GeCSi3 [Cm] | PBEsol | unit cell volume 325.2 Å³ | number of atoms in the cell 20
HfNbO4 [I-4m2] | PBEsol | unit cell volume 160.3 Å³ | number of formula units Z 2
HfTiGe$_{2}$Si$_{2}$ [C2] | PBEsol | unit cell volume (12 atoms) 187.4 Å³ | volume per atom 15.61 Å³
CeRhAs [Pnma] | OFR2 | unit cell volume (Z = 4) 236.5 Å³
Ti$_{4}$CuZnC$_{2}$ [P$\bar{6}$m2] | r2SCAN | unit cell volume 106.2 Å³ | number of formula units Z 1 | volume per atom 13.28 Å³
AuNi$_{2}$InSb [P3m1] | vdW-DF-cx | unit cell volume 84.39 Å³ | number of formula units Z 1 | volume per atom 16.88 Å³
NaIrS2 [P-3m1] | r2SCAN | unit cell volume (Z = 1) 71.80 Å³
Cu$_{4}$ZrTe$_{4}$ [P$\bar{4}$3m] | r2SCAN+rVV10 | unit cell volume (Z = 1) 220.9 Å³
CoOF (cobalt oxyfluoride) [P2$_{1}$/m] | r2SCAN+U+rVV10 | unit cell volume 60.54 Å³ | number of atoms in the cell 6
HfTa$_{2}$C$_{3}$ [I4/mmm] | PBEsol | unit cell volume (12 atoms) 136.3 Å³
Sc$_{2}$ZrGa$_{4}$ [Immm] | r2SCAN | unit cell volume (14 atoms) 264.7 Å³ | volume per atom 18.91 Å³
TiCoCuNi [F$\bar{4}$3m] | LDA | unit cell volume 180.7 Å³ | number of atoms in the cell 16